rhodium vanadate [Cmcm] was studied in r2SCAN+U, where its unit cell volume equals 288.2 Å³, its number of atoms in the cell equals 24 and its volume per atom equals 12.01 Å³.

Within PBEsol, ScPd2In2 [P-3m1] is found to have a unit cell volume of 97.45 Å³ and a number of formula units Z of 1.

Within PET-MAD-S 1.6 (machine-learned potential), NbSi4Ti [F222] is found to have a unit cell volume of 341.0 Å³, a number of atoms in the cell of 24 and a volume per atom of 14.21 Å³.

SbSiZr [I4/mmm] was studied in r2SCAN, where its unit cell volume (Z = 4) equals 244.8 Å³.

Ge5STe4 [R-3m] was studied in MACE-MPA-0 (machine-learned potential), where its unit-cell volume (hexagonal axes, 30 atoms) equals 768.6 Å³.

AsGa3NP [P3m1] was studied in PBEsol, where its unit-cell volume equals 107.4 Å³, its number of formula units Z equals 1 and its volume per atom equals 17.90 Å³.

Si2BrF7 [Cm] was studied in rev-vdW-DF2, where its unit cell volume equals 387.8 Å³ and its number of atoms in the cell equals 20.

Ta3Cu [Cmmm] was studied in LDA, where its cell volume equals 126.1 Å³, its number of atoms in the cell equals 8 and its volume per atom equals 15.76 Å³.

Within PET-OMat-S (machine-learned potential), Hf3ZrCo2 [Pmc21] is found to have a volume of the unit cell of 219.8 Å³, a number of formula units Z of 2 and a volume per atom of 18.31 Å³.

Within r2SCAN+U+rVV10, FHNiO [R3m] is found to have a unit cell volume (hexagonal axes, 12 atoms) of 115.6 Å³.

Within r2SCAN, Li5Mn3N3 [P-62m] is found to have a unit cell volume (11 atoms) of 128.4 Å³ and a volume per atom of 11.67 Å³.

Ag2CuAl [P4mm] was studied in PET-MAD-S 1.6 (machine-learned potential) (remark: doubtful: it relaxed to a cell whose proportions differ from the given one's by over 8%), where its unit cell volume equals 60.55 Å³, its number of formula units Z equals 1 and its volume per atom equals 15.14 Å³.